At the r2SCAN+rVV10 level, R-3m PtCoO2(0001) on R-3c Al2O3(0001) (remark: this method failed a lab check: work of separation) shows a work per unit area to separate the interface into two free surfaces of 2.26 J m-2.

According to r2SCAN+rVV10, Bi1 In1 O2 [Pnma] has an incompressibility of 129 GPa.

At the r2SCAN with HSE06 band edges level, a Cl dopant on an O site (Cl_O) in Au1 I4 K1 O12 [C2] (site 4c at 0.12 0.82 0.4, in equilibrium with the phases into which the crystal would decompose) shows a defect formation energy at mid-gap of 1.70 eV.

At the DFT (r2SCAN) level, SrTiO3 (strontium titanate) [R-3] shows a shear modulus G of 54.2 GPa, a tensile modulus of 143 GPa, a ν of 0.32, a density of 4.61 g/cm³, an inverse volume compressibility of 127 GPa and a universal anisotropy factor AU of 1.1. In experiments on SrTiO3 (Pm-3m), the Young's modulus is 267 GPa, the Poisson's ratio is 0.23, the density is 5.13 g/cm³ (synthetic) and the bulk modulus is 179 GPa. In experiments on SrTiO3 (cubic perovskite, Pm-3m), the shear modulus is 117 GPa.

At the r2SCAN+rVV10 level, As1 Ga1 Se5 Sr2 [Cmc21] shows a hole eff. mass (a direction) of 0.31 m_0, a hole mass parallel to the c-axis of 0.42 m_0 and a mh* (∥ b) of 14 m_0.

At the r2SCAN+rVV10 level, Pt2 Se3 Ta1 [P21/m] shows an abs. cross section per particle volume (small sphere in water, 400–700 nm) of 11 μm²/μm³ and an abs. cross section per particle volume (small sphere in water, 700–1350 nm) of 5.6 μm²/μm³.

At the r2SCAN with HSE06's shift level, non-crystalline aluminum zinc hafnium oxide (Zn/(Al+Zn+Hf) = 0.3, Hf/(Al+Zn+Hf) = 0.26) (remark: a learned potential made the glass) shows a computed optical band gap (Tauc) of 4.722 eV and a n at 633 nm of 1.886.

According to r2SCAN+rVV10, Ca1 F12 Sb2 [C2] has a number of electrons in occupied 5s states per Sb atom of 0.6, a barycentre of the filled part of the Sb 5s band referenced to the valence band edge Ev of -6.78 eV, a number of electrons in occupied 5p states per Sb atom of 0.8, a barycentre of the filled part of the Sb 5p band referenced to the valence band edge Ev of -3.56 eV, a number of electrons in occupied 2p states per F atom of 5.6 and a barycentre of the filled part of the F 2p band referenced to the valence band edge Ev of -1.55 eV.

According to DFT (r2SCAN), the (100) surface of In2TeS4 [I4/m] has a surface energy γ of 0.24 J m-2.

At the r2SCAN+rVV10 level, a film of tetragonal AgAlTe2(110) on tetragonal ZnSnSb2(110) shows a reversible work per unit area to separate the interface into two free surfaces of 1.02 J m-2, a minimum distance across the interface of 2.65 Å and a potential energy step across the interfacial dipole layer of 0.05 eV.

At the r2SCAN+U+rVV10 level, Br4 Cr1 Fr2 [I4/mmm] shows a Cr–Br nearest-neighbor distance of 2.59 Å and a Fr–Br nearest-neighbor distance of 3.68 Å.

According to MS1, Nb1 Pd1 Si1 [Pnma] has a computed band gap Eg of 0.00 eV.

According to DD-RSH-CAM, an O vacancy (Vac_O) in beta-zinc pyrovanadate (site 2c at 0 0 0.5) (remark: further charges may be stable; The perfect crystal gains by a distortion that a defect or a carrier set off in another calculation, so it is probably unstable at 0 K, and these numbers are for the undistorted form) has a (2+/+) defect level above the top of the valence band of 3.58 eV and a (2+/+) defect level below the bottom of the conduction band of 1.33 eV.

According to r2SCAN with HSE06 band edges, a Ti dopant on a Ta site (Ti_Ta) in Ba2 La1 O6 Ta1 [P21/c] (remark: further charges may be stable) has a (-/2-) defect level above the top of the valence band of 4.96 eV and a (-/2-) defect level below the bottom of the conduction band of 0.13 eV.

At the DFT (r2SCAN) level, SrCaMg2 [P4/mmm] shows a DOS at the Fermi level of 0.86 per eV per atom.

At the the study of adsorption in HSE06 (starting from r2SCAN+rVV10's structures) level, the (11-1) surface plane of Ge1 Rb2 Se3 [C2/m] shows a H adsorption energy (HSE06) of 1.03 eV.